First-principles data

Q: What does r2SCAN meta-GGA give for cubic Cu7Au in Fm-3m?
A: The energy above hull (E_hull) is 25 meV per atom, the crystal binding energy relative to isolated atoms is 3.83 eV atom⁻¹, the N(EF) is 0.28 per eV per atom, the bare electronic specific heat coefficient γ is 5.28 mJ/(mol K²), the volumetric mass density is 10.81 g/cm³ and the spin-orbit-corrected formation energy per atom is -0.004 eV atom⁻¹.

Q: What does r2SCAN meta-GGA give for Mg5AgIn6 in Immm?
A: The energy above hull (E_hull) is 20 meV per atom, the crystal binding energy relative to isolated atoms is 2.27 eV atom⁻¹, the N(EF) is 0.36 per eV per atom, the bare electronic specific heat coefficient γ is 10.1 mJ/(mol K²) and the volumetric mass density is 5.72 g/cm³.

Task: estimate the PBEsol+DMFT result for Ti4PbSiN2 in P2/m.
Answer: electronic specific heat coefficient Cel/T 14.816 mJ/(mol K²)

Task: estimate the r2SCAN meta-GGA result for monoclinic Na3Ce2CrS6 in C2/m.
Answer: energy above hull (E_hull) 73 meV per atom, crystal binding energy relative to isolated atoms 4.44 eV atom⁻¹, N(EF) 0.35 per eV per atom, bare electronic specific heat coefficient γ 10.0 mJ/(mol K²) and volumetric mass density 3.62 g/cm³

Task: estimate the r2SCAN+rVV10 result for rhombohedral Ag3Bi3MnSe8 in R-3m.
Answer: entropy of lattice vibrations at 50 K 132 J/(mol K), entropy of lattice vibrations at 100 K 310 J/(mol K), entropy of lattice vibrations at 200 K 543 J/(mol K), entropy of lattice vibrations at 298 K 687 J/(mol K), entropy of lattice vibrations at 600 K 945 J/(mol K) and entropy of lattice vibrations at 1000 K 1136 J/(mol K)

Q: What does r2SCAN meta-GGA give for monoclinic Pb2Ti4O9F2 in C2/m?
A: The entropy of lattice vibrations at 50 K is 39 J/(mol K), the entropy of lattice vibrations at 100 K is 110 J/(mol K), the entropy of lattice vibrations at 200 K is 257 J/(mol K), the entropy of lattice vibrations at 298 K is 379 J/(mol K), the entropy of lattice vibrations at 600 K is 639 J/(mol K) and the entropy of lattice vibrations at 1000 K is 847 J/(mol K).

Q: What does r2SCAN meta-GGA give for tetragonal Sr2Rh3IrSn4 in P-4m2?
A: The energy above hull (E_hull) is 12 meV per atom, the crystal binding energy relative to isolated atoms is 4.64 eV atom⁻¹, the N(EF) is 0.48 per eV per atom, the bare electronic specific heat coefficient γ is 11.3 mJ/(mol K²), the volumetric mass density is 8.63 g/cm³ and the spin-orbit-corrected formation energy per atom is -0.629 eV atom⁻¹.

Experiment gives TaSi2 (P6222) a standard entropy of 75.3 J/(mol K) (hexagonal, 298 K).
Q: What does r2SCAN meta-GGA give for hexagonal TaSi2?
A: The entropy of lattice vibrations at 50 K is 2.7 J/(mol K), the entropy of lattice vibrations at 100 K is 15.0 J/(mol K), the entropy of lattice vibrations at 200 K is 45.0 J/(mol K), the entropy of lattice vibrations at 298 K is 69.0 J/(mol K), the entropy of lattice vibrations at 600 K is 117.6 J/(mol K) and the entropy of lattice vibrations at 1000 K is 154.8 J/(mol K).

Q: What does r2SCAN+rVV10 give for NaC6O2Br4 in P21/c?
A: The isochoric molar heat capacity at 50 K is 66 J/(mol K), the isochoric molar heat capacity at 100 K is 120 J/(mol K), the isochoric molar heat capacity at 200 K is 178 J/(mol K), the isochoric molar heat capacity at 298 K is 212 J/(mol K), the isochoric molar heat capacity at 600 K is 272 J/(mol K) and the isochoric molar heat capacity at 1000 K is 300 J/(mol K).

Q: What does r2SCAN, harmonic give for rhombohedral Ho6WO12 in R-3?
A: The r²SCAN-calculated S_vib at 298 K is 414 J/(mol K), the highest q = 0 phonon frequency from the analytic part of the r2SCAN dynamical matrix is 801 cm-1, the most negative vibrational frequency with the r2SCAN meta-GGA (0 if all frequencies are real) is 0 cm-1, the min ω_opt(Γ) (r2SCAN, < 0 if imaginary) is 86 cm-1, the first moment of the normalized r2SCAN phonon density of states is 329 cm-1 and the r2SCAN zero-point vibrational energy is 61.1 meV per atom.

Q: What does r2SCAN meta-GGA give for tetragonal Sr2Zn3InSn4 in P-4m2?
A: The energy above hull (E_hull) is 29 meV per atom, the crystal binding energy relative to isolated atoms is 2.72 eV atom⁻¹, the N(EF) is 0.16 per eV per atom, the bare electronic specific heat coefficient γ is 3.8 mJ/(mol K²), the volumetric mass density is 6.18 g/cm³ and the spin-orbit-corrected formation energy per atom is -0.374 eV atom⁻¹.

Task: estimate the r2SCAN, quasi-harmonic to first order, at constant pressure, with the electrons' part, if any result for orthorhombic Pd2B in Pnnm.
Answer: Cp(300 K) from r2SCAN 64.8 J/(mol K)

Task: estimate the r2SCAN+rVV10 result for orthorhombic BaCaZnP2 in Cmc2_1.
Answer: isochoric molar heat capacity at 50 K 35.0 J/(mol K), isochoric molar heat capacity at 100 K 75.5 J/(mol K), isochoric molar heat capacity at 200 K 107.5 J/(mol K), isochoric molar heat capacity at 298 K 116.5 J/(mol K), isochoric molar heat capacity at 600 K 122.5 J/(mol K) and isochoric molar heat capacity at 1000 K 124.0 J/(mol K)

Task: estimate the PBEsol+DMFT result for trigonal CoAg3Cu2 in P3m1.
Answer: electronic specific heat coefficient Cel/T 66.30 mJ/(mol K²)

Task: estimate the PBEsol+DMFT result for tetragonal Ni5InP in P4/mmm.
Answer: electronic specific heat coefficient Cel/T 4.711 mJ/(mol K²)

Experiment gives NaBr·2H2O (P21/c) a standard entropy of 176 J/(mol K) for NaBr(H2O)2 (monoclinic, 298 K).
Task: estimate the r2SCAN+rVV10 result for monoclinic NaBr·2H2O in P2_1/c.
Answer: entropy of lattice vibrations at 50 K 21.6 J/(mol K), entropy of lattice vibrations at 100 K 57.6 J/(mol K), entropy of lattice vibrations at 200 K 118.4 J/(mol K), entropy of lattice vibrations at 298 K 164.8 J/(mol K), entropy of lattice vibrations at 600 K 260.8 J/(mol K) and entropy of lattice vibrations at 1000 K 340.0 J/(mol K)

Task: estimate the r2SCAN meta-GGA result for tetragonal LiCeSbO in P4/nmm.
Answer: energy above hull (E_hull) 34 meV per atom, crystal binding energy relative to isolated atoms 4.78 eV atom⁻¹, N(EF) 0.58 per eV per atom, bare electronic specific heat coefficient γ 5.48 mJ/(mol K²), volumetric mass density 5.78 g/cm³ and spin-orbit-corrected formation energy per atom -2.050 eV atom⁻¹

Q: What does r2SCAN meta-GGA give for Ti5AlSb3 in P63/mcm?
A: The energy above hull (E_hull) is 0.0 meV per atom, the crystal binding energy relative to isolated atoms is 4.41 eV atom⁻¹, the N(EF) is 0.59 per eV per atom, the bare electronic specific heat coefficient γ is 12.42 mJ/(mol K²), the volumetric mass density is 6.51 g/cm³ and the spin-orbit-corrected formation energy per atom is -0.560 eV atom⁻¹.

Task: estimate the DFT (PBEsol) result for FeCoAl2 in Fm-3m (at 10 GPa).
Answer: minimum optical phonon frequency ω_min at the Γ point (imaginary modes negative) 265.1 cm-1, linear CTE α_avg (300 K) 7.037 ppm/K, macroscopic Grüneisen parameter at 300 K 1.525, constant-pressure heat capacity at 300 K 86.12 J/(mol K) and entropy (298.15 K) 79.28 J/(mol K)

Q: What does r2SCAN meta-GGA give for CuZn2MnSe4 in I-42m?
A: The isochoric molar heat capacity at 50 K is 69.6 J/(mol K), the isochoric molar heat capacity at 100 K is 135.2 J/(mol K), the isochoric molar heat capacity at 200 K is 178.4 J/(mol K), the isochoric molar heat capacity at 298 K is 189.6 J/(mol K), the isochoric molar heat capacity at 600 K is 196.8 J/(mol K) and the isochoric molar heat capacity at 1000 K is 198.4 J/(mol K).

Q: What does PBEsol+DMFT give for rhombohedral Co3Al2 in R-3m (uniaxial [0001] strain of -0.8%)?
A: The electronic specific heat coefficient Cel/T is 45.195 mJ/(mol K²).

Task: estimate the PBEsol+DMFT result for tetragonal CoPtCu (110) in I4mm (thickness t = 11.3 Å).
Answer: electronic specific heat coefficient Cel/T 64.62 mJ/(mol K²)

Q: What does r2SCAN meta-GGA give for cubic LaPdCu4 in F-43m?
A: The energy above hull (E_hull) is 57 meV per atom, the crystal binding energy relative to isolated atoms is 4.20 eV atom⁻¹, the N(EF) is 0.64 per eV per atom, the bare electronic specific heat coefficient γ is 9.00 mJ/(mol K²) and the volumetric mass density is 8.99 g/cm³.

Q: What does PBEsol+DMFT give for tetragonal CaCoSb2 in P4/nmm (under 6 GPa pressure)?
A: The electronic specific heat coefficient Cel/T is 12.536 mJ/(mol K²).

Task: estimate the r2SCAN meta-GGA result for cubic Sc6Ir7Ga16 in Fm-3m.
Answer: energy above hull (E_hull) 58 meV per atom, crystal binding energy relative to isolated atoms 4.82 eV atom⁻¹, N(EF) 0.52 per eV per atom, bare electronic specific heat coefficient γ 35.4 mJ/(mol K²), volumetric mass density 9.63 g/cm³ and spin-orbit-corrected formation energy per atom -0.697 eV atom⁻¹

Task: estimate the PBEsol+DMFT result for monoclinic CrWN2 in Cm ((001) in-plane biaxial strain of -2.25%, no out-of-plane cell relaxation).
Answer: electronic specific heat coefficient Cel/T 21.100 mJ/(mol K²)

Q: What does r2SCAN meta-GGA give for Cu5Au in Amm2?
A: The energy above hull (E_hull) is 49 meV per atom, the crystal binding energy relative to isolated atoms is 3.79 eV atom⁻¹, the N(EF) is 0.30 per eV per atom, the bare electronic specific heat coefficient γ is 4.20 mJ/(mol K²), the volumetric mass density is 11.29 g/cm³ and the spin-orbit-corrected formation energy per atom is 0.012 eV atom⁻¹.

Q: What does r2SCAN meta-GGA give for orthorhombic SrMg5Ag2 in Immm?
A: The energy above hull (E_hull) is 26 meV per atom, the crystal binding energy relative to isolated atoms is 2.16 eV atom⁻¹, the N(EF) is 0.50 per eV per atom, the bare electronic specific heat coefficient γ is 9.36 mJ/(mol K²) and the volumetric mass density is 3.60 g/cm³.

Task: estimate the r2SCAN meta-GGA result for monoclinic CsCdAsO4 in P2_1/m.
Answer: isochoric molar heat capacity at 50 K 49.0 J/(mol K), isochoric molar heat capacity at 100 K 82.6 J/(mol K), isochoric molar heat capacity at 200 K 119.0 J/(mol K), isochoric molar heat capacity at 298 K 138.6 J/(mol K), isochoric molar heat capacity at 600 K 162.4 J/(mol K) and isochoric molar heat capacity at 1000 K 170.1 J/(mol K)

Q: What does r2SCAN meta-GGA give for MgPt6Ga in P4/mmm?
A: The energy above hull (E_hull) is 9 meV per atom, the crystal binding energy relative to isolated atoms is 5.37 eV atom⁻¹, the N(EF) is 0.70 per eV per atom, the bare electronic specific heat coefficient γ is 13.12 mJ/(mol K²), the volumetric mass density is 17.46 g/cm³ and the spin-orbit-corrected formation energy per atom is -0.514 eV atom⁻¹.

Task: estimate the r2SCAN meta-GGA result for MgIr2Ge in Cmcm.
Answer: energy above hull (E_hull) 82 meV per atom, crystal binding energy relative to isolated atoms 5.31 eV atom⁻¹, N(EF) 0.67 per eV per atom, bare electronic specific heat coefficient γ 6.28 mJ/(mol K²), volumetric mass density 13.44 g/cm³ and spin-orbit-corrected formation energy per atom -0.324 eV atom⁻¹

Q: What does r2SCAN meta-GGA give for CrPt9In2 in P4/mmm?
A: The energy above hull (E_hull) is 3 meV per atom, the crystal binding energy relative to isolated atoms is 5.35 eV atom⁻¹, the N(EF) is 1.00 per eV per atom, the bare electronic specific heat coefficient γ is 28.3 mJ/(mol K²), the volumetric mass density is 17.94 g/cm³ and the spin-orbit-corrected formation energy per atom is -0.371 eV atom⁻¹.